{"formula": "Pt3TiO8", "sg": "R-3m, No. 166", "xc": "optB86b-vdW", "net moment [μB per formula unit]": 0.00}
{"formula": "Ru2CoNi", "sg": "Pmmm, No. 47", "xc": "r²SCAN", "remark": "another spin order may be lower", "net moment [μB per formula unit]": 2.26}
{"formula": "PdRhO4", "sg": "P2/m, No. 10", "xc": "r²SCAN", "remark": "the magnetic order is undecided", "net moment [μB per formula unit]": 1.0}
{"formula": "Ba2La2CoTe2O12", "sg": "R-3", "xc": "r2SCAN+U", "net moment [μB per formula unit]": 0.00}
{"formula": "CrNi3Sb4", "sg": "P-3m1", "xc": "r²SCAN", "remark": "the magnetic order is undecided", "net moment [μB per formula unit]": 3.67}
{"formula": "CrFeAs2", "sg": "P-3m1, No. 164", "xc": "PBEsol", "remark": "another spin order may be lower", "net moment [μB per formula unit]": 2.46}
{"formula": "PdPb", "sg": "Pnma, No. 62", "xc": "r²SCAN", "net moment [μB per formula unit]": 0.00}
{"formula": "RbLaHf2O6", "sg": "R3, No. 146", "xc": "HSEsol", "net moment [μB per formula unit]": 0.00}
{"formula": "TaFe2Rh", "sg": "I4/mmm", "xc": "r²SCAN", "remark": "another spin order may be lower", "net moment [μB per formula unit]": 4.87}
{"formula": "IrNi3Pd2", "sg": "Amm2, No. 38", "xc": "PBEsol", "remark": "another spin order may be lower", "net moment [μB per formula unit]": 3.10}
{"formula": "Sr3CuZnN3", "sg": "I4mm, No. 107", "xc": "r²SCAN", "net moment [μB per formula unit]": 0.00}
{"formula": "CoPdNi2In", "sg": "P3m1, No. 156", "xc": "r²SCAN", "remark": "another spin order may be lower", "net moment [μB per formula unit]": 2.93}
{"formula": "Rb2LiAlF6", "sg": "I4/mmm, No. 139", "xc": "r²SCAN", "net moment [μB per formula unit]": 0.00}
{"formula": "CsScTe4", "sg": "C2/m, No. 12", "xc": "r2SCAN+rVV10", "net moment [μB per formula unit]": 0.00}
{"formula": "MgSiSbP", "sg": "I212121, No. 24", "xc": "r2SCANh", "net moment [μB per formula unit]": 0.00}
{"formula": "In5Se", "sg": "C2/m, No. 12", "xc": "r2SCAN+rVV10", "net moment [μB per formula unit]": 0.00}